Task: estimate the PBE result for SnCuNi2 [P3m1].
Answer: volume of the conventional unit cell 161.9 Å³ and number of atoms in the cell 12

Task: estimate the HSE06+D3 result for C28H10F8Se4 [P21/c].
Answer: conventional cell volume (100 atoms) 1215 Å³

Q: What does PET-MAD-S 1.6 (machine-learned potential) give for Mg3CuZn2 [P4/mmm] (remark: doubtful: it relaxed to a cell whose proportions differ from the given one's by over 8%)?
A: The conventional cell volume (6 atoms) is 98.64 Å³.

Task: estimate the r2SCAN+rVV10 result for HgZn3STe3 [Amm2].
Answer: unit cell volume 437.5 Å³ and number of formula units Z 2

Task: estimate the r2SCAN result for Al17CuBa7Se32 [P1].
Answer: cell volume V 1626 Å³ and number of atoms in the cell 57

Q: What does PBEsol give for half-Heusler hafnium nickel tin [F-43m]?
A: The unit cell volume is 219.7 Å³, the number of formula units Z is 4 and the volume per atom is 18.31 Å³.

Q: What does r2SCAN give for Ra2TiO3(TeO3) [R3m]?
A: The cell volume V (hexagonal axes) is 478.8 Å³, the number of formula units Z is 3 and the volume per atom is 15.96 Å³.

Q: What does r2SCAN give for ScMn11B [P1]?
A: The cell volume (Z = 1) is 182.1 Å³.

Task: estimate the r2SCAN+rVV10 result for PaEuI6 [C2/c].
Answer: unit cell volume (32 atoms) 1456 Å³

Task: estimate the SCAN+rVV10 result for BaCN2 (barium cyanamide) [R-3m].
Answer: cell volume (hexagonal axes) 241.4 Å³, number of atoms in the cell 12 and volume per atom 20.12 Å³

Q: What does PET-OMat-S (machine-learned potential) give for Ru2CoPtSi8 [R3m]?
A: The conventional cell volume (hexagonal axes) is 535.7 Å³, the number of formula units Z is 3 and the volume per atom is 14.88 Å³.

Task: estimate the r2SCAN result for ZrHf5O6 [P-6].
Answer: volume of the unit cell (Z = 1) 150.3 Å³

Q: What does r2SCAN give for ZnCoGe [Fddd]?
A: The unit cell volume (Z = 16) is 659.5 Å³.

Task: estimate the r2SCAN+rVV10 result for C2H8Br3CdN [P21/c].
Answer: unit cell volume (60 atoms) 815.4 Å³

Task: estimate the PBE result for Os2MgSi [P4/mmm].
Answer: volume of the conventional unit cell (Z = 1) 56.72 Å³

Q: What does PBEsol give for In2Zn2YLa [P-3m1]?
A: The unit-cell volume is 140.3 Å³, the number of atoms in the cell is 6 and the volume per atom is 23.39 Å³.

Task: estimate the r2SCAN-L result for sulvanite-type copper niobium selenide.
Answer: volume of the unit cell 182.8 Å³ and number of atoms in the cell 8

Task: estimate the GAM result for rocksalt magnesium telluride.
Answer: unit cell volume 221.9 Å³ and number of formula units Z 4

Task: estimate the PBEsol result for TiZrHf2N4 [P2/m].
Answer: unit cell volume 88.15 Å³ and number of formula units Z 1

Q: What does r2SCAN give for Cu4Tm3Ge4 [Immm]?
A: The cell volume V is 371.1 Å³ and the number of atoms in the cell is 22.

Task: estimate the r2SCAN result for InBaO3 [Pm-3m].
Answer: unit cell volume (5 atoms) 75.70 Å³

Task: estimate the r2SCAN result for Cu2SrGeS4 [P3221].
Answer: cell volume (24 atoms) 496.2 Å³ and volume per atom 20.67 Å³

Task: estimate the r2SCAN result for AlGa4P2As3 [R3m].
Answer: volume of the conventional unit cell (hexagonal axes) 653.0 Å³ and number of formula units Z 3

Q: What does HSE06 give for LuScB2O6 [R-3]?
A: The conventional cell volume (hexagonal axes, 30 atoms) is 320.1 Å³.

Q: What does rVV10 give for C22H14N2O2S [C2/c]?
A: The unit cell volume (Z = 4) is 1690 Å³.

Task: estimate the MACE-MPA-0 (machine-learned potential) result for TaNi2 [I4/mmm].
Answer: unit cell volume 80.31 Å³ and number of formula units Z 2

Task: estimate the r2SCAN result for α-cerium [Fm-3m].
Answer: unit cell volume (4 atoms) 101.5 Å³

Task: estimate the r2SCAN+rVV10 result for CuHg3AlO5 [P-3m1].
Answer: unit-cell volume (20 atoms) 275.8 Å³

Q: What does r2SCAN give for Ca7Ge [Fm-3m]?
A: The unit cell volume (32 atoms) is 1173 Å³ and the volume per atom is 36.67 Å³.

Task: estimate the PET-OMAD-S (machine-learned potential) result for ZnHg3S4 [Amm2].
Answer: volume of the conventional unit cell 378.5 Å³ and number of formula units Z 2

Q: What does PBE give for Si2GeN4 [I-42d]?
A: The volume of the conventional unit cell is 289.5 Å³ and the number of atoms in the cell is 28.

Task: estimate the MS2 result for GaAl2P2As [P3m1].
Answer: conventional cell volume (Z = 1) 127.9 Å³ and volume per atom 21.31 Å³